Computed values

Mo3W5 (Im-3m) by DFT-HSE06 => atomic volume 16 Å^3/atom